DFT results

A substitutional Li impurity at the Sr site (Li_Sr) in Sc₂SrF₈ (C2/m) (at the defect's most favorable μ limit) was studied in r²SCAN with HSE06 band edges (remark: further charges may be stable), where its E_form at the VBM (q = 0) equals 1.10 eV and its E_form at the VBM (q = -1) equals 3.78 eV.

Within r²SCAN with HSE06 band edges, a substitutional Ge impurity at the As site (Ge_As) in PtSi₃As₂ (P1) (1a (0.44, 0.69, 0.31), allowed μi giving the lowest defect ΔHf) is found to have an E_form at the VBM (q = 0) of 0.86 eV and an E_form at the VBM (q = -1) of 0.87 eV.

Within r²SCAN with HSE06 band edges, a substitutional F impurity at the O site (F_O) in ThCa₂Si₈O₂₀ (I422) (lattice site 16k, frac. coords. 0.11 0.26 0.92, growth environment most conducive to this defect) is found to have an E_form at the VBM (q = +1) of -3.17 eV, an E_form at the VBM (q = 0) of 2.40 eV and an E_form at the VBM (q = -1) of 7.19 eV.

Within r²SCAN with HSE06 band edges, a substitutional Mg impurity at the Al site (Mg_Al) in Al₂Ca₃O₆ (I4/mmm) (at the defect's most favorable μ limit) (remark: further charges may be stable) is found to have an E_form at the VBM (q = +1) of 2.12 eV, an E_form at the VBM (q = 0) of 1.23 eV and an E_form at the VBM (q = -1) of 1.82 eV.